[PBEsol on HSE06 bands] delafossite CuScO2 (R-3m, no. 166), electrons as charge carriers (remark: The mobility isn't shown to be converged with the carriers' mesh of wavevectors; The power factor isn't converged with the carriers' mesh of wavevectors): effective density of states (300 K) = 6.1 ×10¹⁹ per cm³, S (model, 1e18 cm⁻³, 300 K) = -510 μV/K, modeled maximum power factor at 300 K = 20 μW/(cm K²), high-frequency relative permittivity = 5.00, static relative permittivity = 13.1, maximum phonon energy = 90 meV